First-principles data

With r2SCAN+rVV10, we obtain for a self-trapped hole in SiS2 (space group P21/c) an energy gain upon self-trapping of 0.10 eV, an energy level above the valence band maximum of 0.76 eV and a structural distortion energy ΔE_dist of 0.66 eV.
Calculations on a self-trapped electron in cubic Ba2O6PtZr (space group Fm-3m) with DFT (r2SCAN) yield an energy gain upon self-trapping of 0.40 eV, a level depth from the CBM (E_CBM − E) of 1.38 eV and a structural distortion energy ΔE_dist of 0.98 eV.
Calculations on a self-trapped hole in ZnTe (space group F-43m) with r2SCAN+rVV10 (remark: no self-trapped carrier was found) yield an energy gain upon self-trapping of 0.00 eV.
With DFT (r2SCAN), we obtain for a self-trapped electron in rhombohedral AlB6O18ScSr6 (space group R-3) an energy gain upon self-trapping of 1.24 eV, a level depth from the CBM (E_CBM − E) of 2.52 eV and a structural distortion energy ΔE_dist of 1.28 eV.
Calculations on a self-trapped hole in monoclinic La2O6PdZn (space group P21/c) with DFT (r2SCAN) yield an energy gain upon self-trapping of 0.15 eV, an energy level above the valence band maximum of 0.46 eV and a structural distortion energy ΔE_dist of 0.31 eV.
Calculations on a self-trapped hole in CaAg2O4 (space group I41/a) with DFT (r2SCAN) (remark: no self-trapped carrier was found) yield an energy gain upon self-trapping of 0.00 eV.
With DFT (r2SCAN), we obtain for a self-trapped hole in low-pressure BMg3N3 an energy gain upon self-trapping of 0.23 eV, an energy level above the valence band maximum of 0.84 eV and a structural distortion energy ΔE_dist of 0.61 eV.
With DFT (r2SCAN), we obtain for a self-trapped electron in Mg3ZnO4 (space group Pm-3m) (remark: no self-trapped carrier was found) an energy gain upon self-trapping of 0.00 eV.
With DFT (r2SCAN), we obtain for a self-trapped hole in huntite-type Al3B4HoO12 an energy gain upon self-trapping of 1.00 eV, an energy level above the valence band maximum of 2.43 eV and a structural distortion energy ΔE_dist of 1.43 eV.
With r2SCAN+rVV10, we obtain for a self-trapped hole in In3AsP2 (space group Cc) (remark: no self-trapped carrier was found) an energy gain upon self-trapping of 0.00 eV.
Calculations on a self-trapped hole in hexagonal GaTe (space group P63/mmc) with r2SCAN+rVV10 (remark: no self-trapped carrier was found) yield an energy gain upon self-trapping of 0.00 eV.
With DFT (r2SCAN), we obtain for a self-trapped electron in triclinic Ge7Si25 (space group P1) (remark: no self-trapped carrier was found) an energy gain upon self-trapping of 0.00 eV.